gupeiite (Fe3Si)
functional: PBE+D3
total magnetic moment: 4.82 μB per formula unit